First-principles data

Task: estimate the r²SCAN+rVV10 result for glassy In$_{22}$Ga$_{9.2}$Sn$_{7.3}$O$_{61.5}$ (remark: a learned potential made the glass).
Answer: mass density ρ$_{m}$ 6.52 g/cm^3

Task: estimate the r²SCAN result for AuCu in Pm$\bar{3}$m (+2.4% biaxial strain in the (001) plane).
Answer: crystallographic density D$_{x}$ 14.86 g/cm^3, average nearest-neighbor distance ⟨d$_{NN}$⟩ 2.667 Å, min. Au–1NN distance 2.667 Å, distance from Au to its farthest first-shell neighbor 2.667 Å and strain component in the direction normal to (001) -4.417 %
In experiments on unstrained AuCu (tetra-auricupride, P4/mmm), the density is 15.03 g/cm³.

Q: What does r²SCAN+rVV10 give for glassy Zn$_{18.5}$Si$_{11.1}$W$_{7.4}$O$_{63}$ (remark: a learned potential made the glass)?
A: The dens. is 4.726 g/cm^3, the E is 59.1 GPa, the average number of nearest neighbors per cation is 4.32, the average bond length is 1.846 Å and the formation energy relative to the pure elements is -2.23 eV atom⁻¹.

Q: What does r²SCAN give for MgSe$_{2}$Zn in I$\bar{4}$2d?
A: The crystallographic density D$_{x}$ is 4.20 g/cm^3, the decomposition energy ΔE$_{d}$ (compound minus competing phases) is 14 meV atom⁻¹ and the crystal binding energy relative to isolated atoms is 3.21 eV atom⁻¹.

Q: What does r²SCAN+rVV10 give for Ca$_{3}$Sb$_{2}$Sn$_{2}$Te$_{2}$ in P$\bar{3}$m1?
A: The crystallographic density D$_{x}$ is 5.08 g/cm^3 and the crystal binding energy relative to isolated atoms is 3.78 eV atom⁻¹.

Q: What does r²SCAN give for CHg$_{2}$V$_{2}$ in P$\bar{3}$m1?
A: The crystallographic density D$_{x}$ is 11.44 g/cm^3, the decomposition energy ΔE$_{d}$ (compound minus competing phases) is 69 meV atom⁻¹, the crystal binding energy relative to isolated atoms is 3.83 eV atom⁻¹ and the Fermi-level density of states is 0.43 per eV per atom.

Q: What does a learned potential give for glassy La$_{21.4}$Si$_{15.5}$O$_{63.1}$?
A: The dens. is 4.920 g/cm^3, the number density is 67.038 atoms/nm³ and the coordination number averaged over all cations is 5.977.

Task: estimate the r²SCAN+rVV10 result for glassy Ta$_{15.9}$Ti$_{9.5}$Bi$_{6.3}$O$_{68.3}$ (remark: a learned potential made the glass).
Answer: mass density ρ$_{m}$ 7.15 g/cm^3

Task: estimate the r²SCAN+rVV10 result for glassy Hf$_{28}$Ti$_{5.3}$O$_{66.7}$ (remark: a learned potential made the glass).
Answer: mass density ρ$_{m}$ 8.73 g/cm^3

Q: What does r²SCAN give for AsGeLa$_{2}$ in Cmcm?
A: The crystallographic density D$_{x}$ is 6.13 g/cm^3, the decomposition energy ΔE$_{d}$ (compound minus competing phases) is 19 meV atom⁻¹, the crystal binding energy relative to isolated atoms is 5.02 eV atom⁻¹ and the Fermi-level density of states is 0.42 per eV per atom.

Task: estimate the r²SCAN+rVV10 result for Mn$_{2}$O$_{8}$V$_{3}$ in P6$_{3}$mc.
Answer: crystallographic density D$_{x}$ 4.77 g/cm^3, decomposition energy ΔE$_{d}$ (compound minus competing phases) 27 meV atom⁻¹ and crystal binding energy relative to isolated atoms 5.91 eV atom⁻¹

Q: What does PBEsol give for SrLaTe2 in R-3m?
A: The crystallographic density D$_{x}$ is 5.90 g/cm^3, the decomposition energy ΔE$_{d}$ (compound minus competing phases) is 36 meV atom⁻¹ and the Fermi-level density of states is 0.49 per eV per atom.

Task: estimate the r²SCAN+U result for BaYCoMnO5 in Cm.
Answer: crystallographic density D$_{x}$ 6.05 g/cm^3

Task: estimate the r²SCAN+rVV10 result for glassy Zn$_{12.4}$Sn$_{12}$In$_{11.6}$Ga$_{4}$O$_{59.9}$ (remark: a learned potential made the glass).
Answer: mass density ρ$_{m}$ 6.39 g/cm^3

Q: What does r²SCAN give for Au$_{2}$Cu$_{2}$SbSn in I4mm?
A: The crystallographic density D$_{x}$ is 11.42 g/cm^3, the average nearest-neighbor distance ⟨d$_{NN}$⟩ is 2.688 Å, the length of lattice vector a is 4.211 Å, the lattice constant c is 12.49 Å and the ⟨d$_{NN}$⟩ (Sb site, 9-fold coordination) is 2.881 Å.

Q: What does OFR2 give for CuIrPt$_{6}$Si$_{4}$ in P$\bar{4}$3m?
A: The crystallographic density D$_{x}$ is 14.17 g/cm^3 and the Fermi-level density of states is 0.27 per eV per atom.

Task: estimate the r²SCAN+rVV10 result for In$_{9}$Ni$_{4}$Sm$_{11}$ in Cmmm.
Answer: crystallographic density D$_{x}$ 8.30 g/cm^3, decomposition energy ΔE$_{d}$ (compound minus competing phases) -7 meV atom⁻¹ and Fermi-level density of states 0.54 per eV per atom

Task: estimate the r²SCAN result for Co$_{5}$Ir in P$\bar{6}$2m.
Answer: crystallographic density D$_{x}$ 11.81 g/cm^3, crystal binding energy relative to isolated atoms 5.11 eV atom⁻¹ and Fermi-level density of states 0.74 per eV per atom

Q: What does HSE06 give for NaO$_{4}$RbSe in I$\bar{4}$?
A: The crystallographic density D$_{x}$ is 2.689 g/cm^3, the average nearest-neighbor distance ⟨d$_{NN}$⟩ is 1.915 Å, the length of lattice vector a is 6.056 Å, the lattice constant c is 8.466 Å and the ⟨d$_{NN}$⟩ (Rb site, 4-fold coordination) is 2.898 Å.

Q: What does r²SCAN give for Au$_{8}$Nb in I4/mmm?
A: The crystallographic density D$_{x}$ is 17.31 g/cm^3, the decomposition energy ΔE$_{d}$ (compound minus competing phases) is 73 meV atom⁻¹, the crystal binding energy relative to isolated atoms is 3.74 eV atom⁻¹ and the Fermi-level density of states is 0.41 per eV per atom.

Task: estimate the r²SCAN+rVV10 result for BF$_{6}$P in P1.
Answer: crystallographic density D$_{x}$ 2.20 g/cm^3, decomposition energy ΔE$_{d}$ (compound minus competing phases) 27 meV atom⁻¹ and crystal binding energy relative to isolated atoms 4.65 eV atom⁻¹

Q: What does r²SCAN give for As$_{4}$Hf$_{8}$PdTe$_{8}$ in R$\bar{3}$m?
A: The crystallographic density D$_{x}$ is 9.05 g/cm^3, the decomposition energy ΔE$_{d}$ (compound minus competing phases) is 42 meV atom⁻¹, the crystal binding energy relative to isolated atoms is 5.02 eV atom⁻¹ and the Fermi-level density of states is 0.35 per eV per atom.

Q: What does r²SCAN+rVV10 give for glassy Zn$_{24.6}$Si$_{12.3}$Al$_{5.5}$O$_{57.5}$ (remark: a learned potential made the glass)?
A: The dens. is 4.097 g/cm^3, the E is 86.008 GPa, the average number of nearest neighbors per cation is 4.209, the average bond length is 1.863 Å and the formation energy relative to the pure elements is -2.308 eV atom⁻¹.

Task: estimate the r²SCAN+rVV10 result for glassy Al$_{31.5}$Hf$_{7.9}$O$_{55.8}$N$_{4.8}$ (remark: a learned potential made the glass).
Answer: dens. 4.813 g/cm^3, E 158.962 GPa, average number of nearest neighbors per cation 4.812, average bond length 1.889 Å and formation energy relative to the pure elements -3.146 eV atom⁻¹